Computed values

Ag(C4H6N2S)(NO3) (P21) was studied in r2SCAN+rVV10, where its volume of the conventional unit cell (Z = 2) equals 384.5 Å³.
Within DFT-r2SCAN, La₉Pb₃C₂ (P3̄m1, No. 164) is found to have a volume of the conventional unit cell (Z = 1) of 417.8 Å³.
Cd₂Zn₂STe₃ (P3m1, No. 156) was studied in SCAN, where its volume of the conventional unit cell equals 232.9 Å³ and its number of formula units Z equals 1.
HfTiSi4 (Pm) was studied in SevenNet-0 (machine-learned potential), where its volume of the conventional unit cell equals 93.21 Å³, its number of formula units Z equals 1 and its volume per atom equals 15.53 Å³.
HgTc2O8 (P-3) was studied in vdW-DF3-opt2, where its volume of the conventional unit cell equals 192.6 Å³ and its number of atoms in the cell equals 11.
Within WC, PdNiGe4 (R-3m) is found to have a volume of the conventional unit cell (hexagonal axes, Z = 3) of 303.8 Å³.
Mg₃Rh₂Ga₇ (C2/c, No. 15) was studied in DFT-r2SCAN, where its volume of the conventional unit cell equals 829.9 Å³ and its number of atoms in the cell equals 48.
FeNiB (P4/mbm) was studied in DFT-r2SCAN, where its volume of the conventional unit cell equals 106.4 Å³ and its number of atoms in the cell equals 12.